Crystal, Symmetry, System, Functional, Remark, Computed band gap [eV]
hexagonal ZnMoN₂, P6₃/mmc, +1% biaxial strain in the (0001) plane, LDA, -, 0.22
Sc6Ni5Rh, Cmmm, -, r2SCAN, -, 0.00
Mg6S5Te, Cm, -, HISS, -, 3.07
ZnCo2HfO6, R3, -, r2SCAN+U, -, 2.70
cubic LaYPd₂, Fm3̄m, -, HSE06, -, 0.00
monoclinic Sr₆S₅Se, C2/m, -, HSE12s, -, 3.37
orthorhombic Zn₃Se₂Te, Pmm2, -, M05, -, 2.91
URuAl5, P4/mmm, -, PBEsol, not the ground state, 0.00